Calculated properties

Within r²SCAN+rVV10 with HSE06 band edges, P63/mmc MoTe2(0001) on Fdd2 PtF4(010) is found to have a valence offset (film less substrate) of 1.99 eV and a conduction offset (film less substrate) of -0.10 eV. Within r²SCAN+rVV10 with HSE06 band edges, tetragonal Ba$_{2}$HfS$_{4}$(110)/cubic La$_{2}$Zr$_{2}$O$_{7}$(110) is found to have a valence offset (film less substrate) of 1.50 eV and a conduction offset (film less substrate) of -2.43 eV. Within r²SCAN+rVV10 with dielectric-dependent hybrid r²SCAN band edges, tetragonal AgInS$_{2}$(110)/cubic BeTe(110) (remark: not checked against measurements) is found to have a valence offset (film less substrate) of -0.89 eV and a conduction offset (film less substrate) of -1.86 eV. cubic ZnSe(100)/trigonal BaMg$_{2}$Sb$_{2}$(0001) was studied in r²SCAN+rVV10 with HSE06 band edges, where its valence offset (film less substrate) equals -1.06 eV and its conduction offset (film less substrate) equals 0.11 eV. tetragonal CuInS$_{2}$(110)/cubic SrTiO$_{3}$(110) was studied in r²SCAN+rVV10 with HSE06 band edges, where its valence offset (film less substrate) equals 2.23 eV and its conduction offset (film less substrate) equals 0.0878 eV. Within r²SCAN+rVV10 with HSE06 band edges, R-3m KLuS2(0001) on Pm-3m KZnF3(100), fit 2 is found to have a valence offset (film less substrate) of 3.48 eV and a conduction offset (film less substrate) of 0.383 eV. Within r²SCAN+rVV10 with HSE06 band edges, hexagonal Si$_{3}$N$_{4}$(10-10)/cubic K$_{2}$O(111), lattice match 2 is found to have a valence offset (film less substrate) of -1.40 eV and a conduction offset (film less substrate) of 1.18 eV. Within r²SCAN+rVV10 with HSE06 band edges, the HoN (100) (Fm-3m)/BaSnF6 (11-20) (R-3) heterojunction (remark: 4f levels left out) is found to have a valence offset (film less substrate) of 6.31 eV and a conduction offset (film less substrate) of -0.616 eV.